DFT results

tetragonal LiZn2ScO4 (I-4) | rigid-ion Morse (force field) | cell volume V: 196.0 Å³ | number of formula units Z: 2
monoclinic Ir4Pd4Ge3Si5 (Pm) | PET-OMat-S (machine-learned potential) | cell volume V: 245.8 Å³ | number of formula units Z: 1
monoclinic NaCdI3 (C2/m) | rVV10 | cell volume V (20 atoms): 733.4 Å³
tetragonal Na2LaNdO4 (I-4m2) | MACE-MPA-0 (machine-learned potential) | cell volume V (16 atoms): 259.4 Å³ | volume per atom: 16.21 Å³
monoclinic Ac2Te3O12 (C2/c) | DFT-HSE06 | cell volume V (68 atoms): 1112 Å³ | volume per atom: 16.36 Å³
rhombohedral WMoRuCo3 (R3m) | PET-OMat-S (machine-learned potential) | cell volume V (hexagonal axes, 18 atoms): 229.6 Å³
hexagonal Nb3C (P6322) | DFT-r2SCAN | cell volume V (Z = 2): 123.5 Å³
Cr3Si-type Ti3Pt | DFT-r2SCAN | cell volume V: 127.6 Å³ | number of atoms in the cell: 8 | volume per atom: 15.95 Å³
orthorhombic SrSn2Se4 (Fdd2) | PBE+D3 (remark: it relaxed far from the starting structure) | cell volume V: 6530 Å³ | number of atoms in the cell: 224
trigonal Hg2ZnSeTe2 (P3m1) | DFT-r2SCAN | cell volume V: 187.2 Å³ | number of atoms in the cell: 6
tetragonal Ca2La4PdPt5 (I4/mmm) | DFT-HSE06 | cell volume V: 567.6 Å³ | number of formula units Z: 2
monoclinic MnRuBi4 (P2/m) | DFT-PBEsol | cell volume V: 143.0 Å³ | number of formula units Z: 1 | volume per atom: 23.83 Å³